Calculated properties

* K$_{3}$RuO$_{4}$ (P-1): r2SCAN unit cell volume 273.3 Å³, number of atoms in the cell 16, volume per atom 17.08 Å³
* ZrScRu (Pmmm): PET-OMat-S (machine-learned potential) cell volume V 230.5 Å³, number of formula units Z 4
* LaIrP (I4$_{1}$md): PET-MAD-S 1.6 (machine-learned potential) cell volume V (12 atoms) 249.6 Å³
* Cs$_{4}$Hf$_{10}$Zr$_{4}$C$_{7}$O$_{14}$ (R3): r2SCAN unit cell volume (hexagonal axes, 117 atoms) 1887 Å³
* Ba$_{2}$HfGeO$_{6}$ (P4/mmm): PBEsol unit cell volume (Z = 1) 131.7 Å³
* CaMg$_{2}$P$_{2}$ (P-3m1): r2SCAN unit cell volume (Z = 1) 107.6 Å³
* MgGeN$_{2}$ (R-3m): AM05 unit-cell volume (hexagonal axes, Z = 3) 167.7 Å³, volume per atom 13.98 Å³
* ScAlN$_{2}$ (R3m): PET-OMAD-S (machine-learned potential) cell volume (hexagonal axes, 12 atoms) 147.9 Å³, volume per atom 12.33 Å³
* NiCu$_{2}$Zn$_{2}$ (I4/mmm): r2SCAN volume of the conventional unit cell 119.0 Å³, number of formula units Z 2
* CsOsO3F3 (R3): r2SCAN+rVV10 cell volume (hexagonal axes) 402.0 Å³, number of formula units Z 3
* FePd$_{2}$PtNi$_{4}$ (Pmmm): PET-OMat-S (machine-learned potential) conventional cell volume (8 atoms) 102.1 Å³, volume per atom 12.77 Å³
* Th2Ir2In (Cmmm): r2SCAN volume of the unit cell (10 atoms) 242.8 Å³
* Lu$_{2}$Cu$_{2}$O$_{5}$ (C2/m): r2SCAN cell volume 210.4 Å³, number of formula units Z 2, volume per atom 11.69 Å³
* FePtCoNi5 (P4/mmm): r2SCAN unit cell volume (8 atoms) 91.31 Å³, volume per atom 11.41 Å³
* K$_{4}$InI$_{4}$Br (Cm): PET-MAD-S 1.6+D3(BJ) (machine-learned potential) unit cell volume (Z = 2) 819.8 Å³
* La$_{2}$Ru$_{2}$I (P6$_{3}$/mmc): r2SCAN+rVV10 conventional cell volume 285.7 Å³, number of formula units Z 2
* Au$_{4}$Cd (R-3m): PBE cell volume V (hexagonal axes) 277.4 Å³, number of formula units Z 3
* TaFeSb (P63mc): SCAN+rVV10 conventional cell volume (6 atoms) 99.48 Å³
* LaSbS$_{2}$Br$_{2}$ (P2$_{1}$/c): BLYP (remark: it relaxed far from the starting structure) cell volume 1905 Å³, number of formula units Z 8
* Ca$_{2}$FeAlO$_{5}$ (P1): r2SCAN unit cell volume (Z = 2) 213.1 Å³, volume per atom 11.84 Å³
* Sr$_{2}$AgAuCu$_{2}$Si$_{4}$ (C222): vdW-DF3-opt2 unit cell volume (Z = 2) 371.5 Å³
* MnAlF$_{5}$ (Cmcm): r2SCAN+U+rVV10 conventional cell volume 334.3 Å³, number of atoms in the cell 28
* RbLiHgF$_{6}$ (P312): LDA+U unit cell volume (9 atoms) 143.1 Å³, volume per atom 15.89 Å³
* In$_{3}$P$_{2}$Sb (C222$_{1}$): vdW-DF-cx unit cell volume (24 atoms) 695.8 Å³